Calculated properties

Calculations on 1T-HfSe2 in P-3m1 with r2SCAN+D3(BJ) yield an a-axis length of 3.744 Å, a unit cell dimension c of 6.199 Å, a ρ_calc of 7.425 g/cc, a ⟨d_NN⟩ of 2.662 Å, a distance from selenium to the closest atom in its first coordination shell of 2.662 Å and a maximum distance from Se to its first-shell neighbors of 2.662 Å. As measured, HfSe2 (P-3m1) has a = 3.741 Å (CdI2 type) and a density of 7.46 g/cm³.
With r2SCAN + spin-orbit coupling, we obtain for electron transport in NbSnF₇ in P2₁/m (remark: The electrons are so heavy that they may hop rather than move in bands, which the calculation assumes) a S (900 K, doping 1e+18 cm⁻³) of -857 μV/K, a S (900 K, doping 1e+19 cm⁻³) of -659 μV/K, a S (900 K, doping 1e+20 cm⁻³) of -460 μV/K and a S (900 K, doping 1e+21 cm⁻³) of -261 μV/K.
Calculations on the W–Si complex (W_Hf–Si_Hf) in ZrHfO₄ in Pc (ordered arrangement of the alloy atoms) with PBE0 (remark: some electrons of Si_Hf–W_Hf(-3) may be the host's own) yield a (3-/1-) level relative to the valence band maximum of 5.43 eV.
Calculations on Mo₇Ta in Im-3m with DFT-PBEsol yield a wavenumber of the lowest-lying optical phonon at the Brillouin zone centre (negative if imaginary) of 148.0 cm⁻¹, an e-ph coupling constant of 0.315 and a conduction-electron mean free path at room temperature of 16.29 nm.
With r2SCAN + spin-orbit coupling, we obtain for Bi₂AsS₂ in C2/m (remark: The undoped crystal's own electrons and holes change the coefficient by 10 μV/K or more up to 10¹⁹ per cm³ at 300 K, up to 10¹⁹ at 600 K and up to 10²⁰ at 900 K, and the second set's often at heavier doping and lower temperature too. Those values, of which some even have their sign reversed, hang on the gap, and on giving electrons and holes the same relaxation time. r2SCAN usually makes a gap too narrow. HSE06 gives these bands a gap of 0.12 eV) a Seebeck coefficient along the maximum-conductivity direction at zero doping and T = 300 K of -120 μV/K, a Seebeck coefficient along the maximum-conductivity direction at zero doping and T = 600 K of -128 μV/K, a Seebeck coefficient along the maximum-conductivity direction at zero doping and T = 900 K of -144 μV/K, a Seebeck coefficient S of the undoped material at room temperature along the axis of second-highest conductivity of 103 μV/K, a Seebeck coefficient S of the undoped material at 600 K along the axis of second-highest conductivity of 108 μV/K and a Seebeck coefficient S of the undoped material at 900 K along the axis of second-highest conductivity of 109 μV/K.
Calculations on In₃La₅Ba in P-62m with DFT-r2SCAN yield a shortest La–In distance of 3.22 Å, a minimum La–La interatomic distance of 3.28 Å and a minimum Ba–Ba interatomic distance of 3.60 Å.
Calculations on Sc2Ni3Zn2 in R-3m with DFT-r2SCAN yield an intraband plasma frequency of 4.11 eV, an rms band velocity at the Fermi level of 4.45 ×10⁵ m/s, a resistivity–mean free path product (ρλ) of 13.5 ×10⁻¹⁶ Ω m², a minimum plasma frequency of 3.76 eV, a plasma frequency along the direction where it is highest of 4.74 eV and a ρλ along the most favorable axis of 10.1 ×10⁻¹⁶ Ω m².
With DFT-r2SCAN, we obtain for Sn₂Ga₃ in R-3m a Sn 5p PDOS per atom integrated over occupied states of 2.3 and a centre of gravity of the occupied Sn 5p states with respect to the Fermi energy of -3.05 eV.
Calculations on Pb2AcPaS6 in R3 with r2SCAN+rVV10 yield an electric field gradient V_zz at Ac of 12.8 ×10²¹ V/m², an asymmetry parameter of the electric field gradient at Ac of 0.00, an electric field gradient V_zz at Pa of 5.01 ×10²¹ V/m² and an asymmetry parameter of the electric field gradient at Pa of 0.00.
With DFT (LDA), we obtain for Rh₁₅OsGe₈ in Pm a bulk modulus B of 254 GPa.
With DFT-PBEsol, we obtain for neutral Nb on the Mo site (Nb_Mo) (next to 8 Mo) in Mo₈Nb in I4/mmm (Nb-rich environment, 27 atoms per supercell) a formation energy E_f of -0.36 eV.
With r2SCAN+rVV10, we obtain for Bi₃PtPd₄Ba₂ in P-4m2 an average QTAIM atomic volume of Ba of 26.1 Å^3, an average QTAIM atomic volume of Pd of 22.1 Å^3, an average QTAIM atomic volume of Pt of 25.0 Å^3 and an average QTAIM atomic volume of Bi of 26.7 Å^3.
Calculations on a neutral vacant Ru site (Va_Ru) in PdRuV₆ in Pm-3 (periodic cell with 32 atoms) with r2SCAN+D3(BJ) yield a mean density of states in a window of roughly ±0.4 eV centred on E_F of 1.044 states/eV per atom.
Calculations on Co3PtAl4 in P4/mmm with DFT-r2SCAN yield a maximum ρλ over the transport axes of 17.0 ×10⁻¹⁶ Ω m².
Calculations on Cs2RbVF6 in P-1 with PBE+U yield an a-axis length of 6.638 Å, a lattice parameter b of 6.638 Å and a unit cell dimension c of 6.674 Å.
With r2SCAN with HSE06 band edges, we obtain for a N dopant on a S site (N_S) in sulvanite VCu₃S₄ (remark: further charges may be stable) a (1-/0) level relative to the valence band maximum of 0.91 eV and a (1-/0) level's depth below the conduction band minimum of 1.13 eV.